First-principles data

crystal	space group	system	method	remark	result
barytocalcite Ba0.5Ca0.5CO3	-	H interstitial defect (H_i)	HSE06	-	E(+1/-1) - E_VBM 3.38 eV; E_CBM - E(+1/-1) 3.34 eV
Sr2YNi2AlO7	Ima2	-	r²SCAN+U shifted to the HSE06 gap	-	na(589 nm) 1.92; refractive index for 589 nm light polarised parallel to the b-axis 1.98; refractive index nc at 589 nm 1.96
Pb2Ir4Y3	I4/mmm	(001) slab	r2SCAN	-	work function φ 4.02 eV
Cr3Sr8N8	C2/m	-	r2SCAN	-	VB1–VB2 splitting in the spin channel of the VBM 0.02 eV
melt-quenched amorphous La20.2Al12Hf10.7O32N25.1	-	-	r²SCAN+rVV10	a learned potential made the glass; this method failed its lab check; its conductivities tend to be low	vibrational thermal conductivity at 100 K in the Allen–Feldman model 0.370 W/m·K; vibrational thermal conductivity at 150 K in the Allen–Feldman model 0.498 W/m·K; vibrational thermal conductivity at 200 K in the Allen–Feldman model 0.593 W/m·K; vibrational thermal conductivity at 250 K in the Allen–Feldman model 0.660 W/m·K; vibrational thermal conductivity at 400 K in the Allen–Feldman model 0.767 W/m·K; vibrational thermal conductivity at 500 K in the Allen–Feldman model 0.799 W/m·K
Ni3Ta2Ge	P63/mmc	-	r2SCAN	-	mean atomic volume 13.2 Å³/atom
ML h-BN supported on AuAl2 (111)	-	-	r²SCAN+rVV10 with HSE06 band edges	-	n-type SBH 2.391 eV; p-type SBH 3.229 eV
FeOBr	Pmmn	-	r²SCAN+U+rVV10	-	bulk modulus B0 44 GPa
MgHgTe2	I-42d	temperature: 600, bands: hse06, carriers: electrons, doping: 19	strained cells' levels (r²SCAN, without spin-orbit coupling)	-	electron deformation potential 4.5 eV
ML MoTe2 supported on Ru (0001)	-	-	r²SCAN+rVV10 with HSE06 band edges	this method failed a lab check: a barrier's change between two contacts, against spectra	n-type SBH 0.736 eV; p-type SBH 0.639 eV
PuCe2Ca3N6	C2/m	-	r2SCAN	-	site-resolved magnetic moment (Ce) 0.08 μ_B; site-resolved magnetic moment (Pu) 3.60 μ_B
Sn4HfSSe9	-	Al replacing Sn (Al_Sn) (site 2 of 4) in a sheet, doped with 25% aluminum	r2SCAN	-	lattice parameter a 3.682 Å; unit-cell edge length b 32.88 Å; out-of-plane distance between the outermost atoms 3.510 Å; average distance from the impurity site to the 6 nearest atoms 2.577 Å; ΔA_atom/A_atom -3.788 %
RbSr4(BO3)3	Ama2	electrons	HSE06 with spin–orbit coupling	-	Seebeck coefficient at 600 K and a carrier concentration of 1e+18 cm⁻³ -487 uV/K; Seebeck coefficient at 600 K and a carrier concentration of 1e+19 cm⁻³ -292 uV/K; Seebeck coefficient at 600 K and a carrier concentration of 1e+20 cm⁻³ -121 uV/K
Sn4In2Ba3	C2/m	-	r2SCAN	-	elastic constant C46 -0.6 GPa
ordered CdTe0.8S0.2	R3m	(01-120) slab, Cd5Te4S termination above Cd5Te4S, from the bulk band edges	HSE06	-	E_vac − E_CBM 4.49 eV
PuBaRb2F8	I-4m2	-	r²SCAN shifted to the HSE06 gap	-	n∞ 1.50; ε∞ 2.25; refractive index n (λ = 589 nm) 1.51; birefringence Δn at long wavelengths 0.007; birefringence at 589 nm 0.008; V-number 72